First-principles data

At the r2SCAN+U, with independent particles level, PdRh₃Mo₂O₁₂ (Cmm2) (gap: HSE06, wavelength: 365, period: 100, width: 30, height: 255) shows a real part of the film's complex refractive index at 365 nm of 2.62 and an extinction coefficient k of the film at 365 nm of 1.39.